DFT results

At the HSE06 level, the germanium-magnesium pair ($\mathrm{Ge_{Al}}$–$\mathrm{Mg_{Al}}$) in alpha-aluminum(III) oxide in R$\bar{3}$c, No. 167 (remark: some electrons of Ge_Al–Mg_Al(-4) may be the host's own; some electrons of Ge_Al(-3) may be the host's own) shows a binding energy (positive = bound) for Fermi energy at the conduction band edge of -0.95 eV.

According to r2SCAN, the lanthanum-magnesium pair ($\mathrm{La_{Hf}}$–$\mathrm{Mg_{Hf}}$) in ferroelectric orthorhombic hafnium(IV) oxide (remark: the host may rearrange around La_Hf–Mg_Hf(+1); the host may rearrange around Mg_Hf(+1)) has a binding energy (positive = bound) for ($\mathrm{La_{Hf}}$–$\mathrm{Mg_{Hf}}$)$^{•}$ from $\mathrm{La_{Hf}}^{×}$ + $\mathrm{Mg_{Hf}}^{•}$ of 1.08 eV.

At the r2SCAN level, the boron-cadmium pair ($\mathrm{B_{Ga}}$–$\mathrm{Cd_{Ga}}$) in gallium mononitride (GaN) shows a binding energy (positive = bound) for ($\mathrm{B_{Ga}}$–$\mathrm{Cd_{Ga}}$)$^{•}$ from $\mathrm{B_{Ga}}^{•}$ + $\mathrm{Cd_{Ga}}^{×}$ of 0.58 eV, a binding energy (positive = bound) for ($\mathrm{B_{Ga}}$–$\mathrm{Cd_{Ga}}$)$^{×}$ from $\mathrm{B_{Ga}}^{×}$ + $\mathrm{Cd_{Ga}}^{×}$ of 0.28 eV and a binding energy (positive = bound) for ($\mathrm{B_{Ga}}$–$\mathrm{Cd_{Ga}}$)′ from $\mathrm{B_{Ga}}^{×}$ + $\mathrm{Cd_{Ga}}$′ of 0.24 eV.

At the HSE06 level, the carbon-silicon pair ($\mathrm{C_{O}}$–$\mathrm{Si_{In}}$) in bixbyite diindium trioxide (remark: C_O–Si_In(+3) has rearranged away from the named sites) shows a binding energy (positive = bound) for ($\mathrm{C_{O}}$–$\mathrm{Si_{In}}$)$^{•••}$ from $\mathrm{C_{O}}^{••}$ + $\mathrm{Si_{In}}^{•}$ of 1.29 eV.

At the HSE06 level, the nitrogen-silicon pair ($\mathrm{N_{O}}$–$\mathrm{Si_{Ge}}$) in alpha-quartz germanium(IV) oxide in P3$_1$21, No. 152 shows a binding energy (positive = bound) for ($\mathrm{N_{O}}$–$\mathrm{Si_{Ge}}$)$^{•}$ from $\mathrm{N_{O}}^{•}$ + $\mathrm{Si_{Ge}}^{×}$ of -0.13 eV, a binding energy (positive = bound) for ($\mathrm{N_{O}}$–$\mathrm{Si_{Ge}}$)$^{×}$ from $\mathrm{N_{O}}^{×}$ + $\mathrm{Si_{Ge}}^{×}$ of -0.29 eV and a binding energy (positive = bound) for ($\mathrm{N_{O}}$–$\mathrm{Si_{Ge}}$)′ from $\mathrm{N_{O}}$′ + $\mathrm{Si_{Ge}}^{×}$ of -0.41 eV.

According to HSE06, the beryllium–vacancy pair ($\mathrm{Be_{C}}$–$\mathrm{V_{C}}$) in diamond (carbon) has a binding energy (positive = bound) for ($\mathrm{Be_{C}}$–$\mathrm{V_{C}}$)$^{•}$ from $\mathrm{Be_{C}}^{×}$ + $\mathrm{V_{C}}^{•}$ of 4.50 eV, a binding energy (positive = bound) for ($\mathrm{Be_{C}}$–$\mathrm{V_{C}}$)$^{×}$ from $\mathrm{Be_{C}}^{×}$ + $\mathrm{V_{C}}^{×}$ of 5.20 eV, a binding energy (positive = bound) for ($\mathrm{Be_{C}}$–$\mathrm{V_{C}}$)′ from $\mathrm{Be_{C}}$′ + $\mathrm{V_{C}}^{×}$ of 4.29 eV and a binding energy (positive = bound) for ($\mathrm{Be_{C}}$–$\mathrm{V_{C}}$)′′ from $\mathrm{Be_{C}}$′′ + $\mathrm{V_{C}}^{×}$ of 3.86 eV.

At the HSE06 level, the chlorine-germanium pair ($\mathrm{Cl_{O}}$–$\mathrm{Ge_{Zr}}$) in baddeleyite (zirconium(IV) oxide) shows a binding energy (positive = bound) for Fermi energy at mid-gap of 1.30 eV and a binding energy (positive = bound) for neutral pair from neutral constituents of 2.04 eV.

According to HSE06, Cl on C's site next to P on C's site in 4H-SiC in P63mc has a binding energy (positive = bound) for ($\mathrm{Cl_{C}}$–$\mathrm{P_{C}}$)$^{•••}$ from $\mathrm{Cl_{C}}^{••}$ + $\mathrm{P_{C}}^{•}$ of -0.80 eV, a binding energy (positive = bound) for ($\mathrm{Cl_{C}}$–$\mathrm{P_{C}}$)$^{••}$ from $\mathrm{Cl_{C}}^{•}$ + $\mathrm{P_{C}}^{•}$ of -0.31 eV, a binding energy (positive = bound) for ($\mathrm{Cl_{C}}$–$\mathrm{P_{C}}$)$^{•}$ from $\mathrm{Cl_{C}}^{×}$ + $\mathrm{P_{C}}^{•}$ of -0.17 eV, a binding energy (positive = bound) for ($\mathrm{Cl_{C}}$–$\mathrm{P_{C}}$)$^{×}$ from $\mathrm{Cl_{C}}$′ + $\mathrm{P_{C}}^{•}$ of 0.14 eV and a binding energy (positive = bound) for ($\mathrm{Cl_{C}}$–$\mathrm{P_{C}}$)′ from $\mathrm{Cl_{C}}$′ + $\mathrm{P_{C}}^{•}$ + e⁻ of 0.19 eV.

According to HSE06, the sulfur-oxygen pair ($\mathrm{S_{O}}$–$\mathrm{O_{i}}$) in alpha-quartz silicon(IV) oxide has a binding energy (positive = bound) for Fermi energy at mid-gap of 2.73 eV, a binding energy (positive = bound) for Fermi energy at the conduction band edge of 0.95 eV and a binding energy (positive = bound) for neutral pair from neutral constituents of 2.73 eV.

According to HSE06, the arsenic-selenium pair ($\mathrm{As_{Si}}$–$\mathrm{Se_{Si}}$) in elemental silicon (Si) has a binding energy (positive = bound) for Fermi energy at the valence band edge of -0.67 eV, a binding energy (positive = bound) for Fermi energy at mid-gap of 0.44 eV, a binding energy (positive = bound) for Fermi energy at the conduction band edge of 0.92 eV and a binding energy (positive = bound) for neutral pair from neutral constituents of 0.92 eV.